{"compound": "rhombohedral SrRu2IrGa4", "space_group": "R-3m, No. 166", "method": "r2SCAN meta-GGA", "minimum iridium–gallium bond distance d_min [Å]": 2.54, "minimum ruthenium–gallium bond distance d_min [Å]": 2.56, "minimum strontium–gallium bond distance d_min [Å]": 3.21}
{"compound": "Sc3Pt on amorphous HfO2", "method": "r2SCAN with HSE06 band edges", "remark": "a learned potential made the glass; doubtful", "barrier height ΦBp [eV]": 4.543}